DFT results

Within HSE06, LaLuN2 [R-3m] is found to have an atomic volume of 16 Å³ per atom. Within r2SCAN+rVV10, K2FeTcS4 [P4222] is found to have an atomic volume of 23 Å³ per atom.